Calculated properties

| Crystal | Space group | experimental value | Theory | Remark | Formation energy [eV/atom] |
|---|---|---|---|---|---|
| Cu2ZnIn2SeS4 | Cm | - | AM05 | doubtful: it includes the strain energy of another functional's geometry | -0.51 |
| Li2Ba3ZrP4O16 | P-1 | - | r2SCAN | - | -2.99 |
| ordered Ge0.75Si0.25C | Pm | - | HSE06 | doubtful: it includes the strain energy of another functional's geometry | 0.88 |
| W4AlGe | I422 | - | LDA | doubtful: it includes the strain energy of another functional's geometry | 0.18 |
| Ru3Ba6O14 | P3 | - | r2SCAN | - | -2.13 |
| rock-salt strontia | - | formation enthalpy -141 kcal/mol (rock salt) | AM05 | - | -2.70 |
| Al2In2NP3 | P3m1 | - | AM05 | doubtful: it includes the strain energy of another functional's geometry | -0.18 |
| InPtCaLi | Cmc2_1 | - | r2SCAN | - | -0.73 |
| Ni7Pt5 | C2/m | - | r2SCAN | - | -0.07 |
| α-CoI2 | P-3m1 | formation enthalpy -88.7 kJ/mol (298 K) | BEEF-vdW, with its ensemble's spread | - | -0.04 |
| Fe2Ge2O3Cl8 | P-3 | - | r2SCAN+U+rVV10 | - | -1.02 |
| BaYSe2F | P4/mmm | - | PBEsol | - | -2.55 |